First-principles data

crystal & symmetry & method & result \\
\hline
β-lithium phosphate & - & r²SCAN & electronic permittivity 2.44; lowest optical vibration at Γ 163 cm⁻¹; highest vibration at Γ, with the longitudinal shift 1141 cm⁻¹; mean frequency of the polar vibrations 458 cm⁻¹ \\
Sr2Au3Al6 & P-62m & r²SCAN & nearest neighbours (Au–Al) 2.56 Å; nearest neighbours (Sr–Au) 3.31 Å \\
SrTiTeO6 & P-31c & r²SCAN & strongest infrared line 431 cm-1; strongest infrared line's intensity 2049 km/mol; total infrared intensity 7792 km/mol; highest polar longitudinal frequency 736 cm-1 \\
UOCl & R-3m & r²SCAN+rVV10 & calculated band gap 0.00 eV \\